Calculated properties

| Formula | Symmetry | System | Functional | Result |
|---|---|---|---|---|
| trigonal Ca2H3Br | P-3m1, No. 164 | - | PBEsol+D3(BJ) | computed widest gap near the Fermi level 1.369 eV; computed gap between filled and empty levels 1.369 eV |
| monoclinic BaMgCoF6 | C2/c, No. 15 | (112) face, terminated by 4 F, with MgCo beneath | r2SCAN+U | surface energy 0.5 J/m2 |